DFT results

compound & symmetry & theory & result \\
\hline
GaAl₃BP₅ & #160 & GFN1-xTB (tight binding) & cell volume V (hexagonal axes, Z = 3) 593.2 Å³ \\
TiV₂C₂ & #71 & r2SCAN & unit-cell volume (10 atoms) 110.5 Å³ \\
beta-MoSi₂ & #180 & BEEF-vdW & unit cell volume 121.4 Å³; number of atoms in the cell 9; volume per atom 13.49 Å³ \\
Te & #154 & PET-MAD-S 1.6+D3(BJ) (machine-learned potential) & conventional cell volume (9 atoms) 327.4 Å³; volume per atom 36.37 Å³ \\
Sr₂Rh₅B₄ & #69 & r2SCAN & volume of the unit cell (Z = 4) 627.4 Å³ \\
Cs5AgCl4 & I4/mmm & r2SCAN+SOC & volume of the unit cell (Z = 2) 896.5 Å³ \\
MgGa₂Te₄ & #82 & PET-OMat-S (machine-learned potential) & unit cell volume 468.5 Å³; number of formula units Z 2 \\
BaNiO₃ & #166 & r2SCAN+U & unit cell volume (hexagonal axes, 120 atoms) 1554 Å³ \\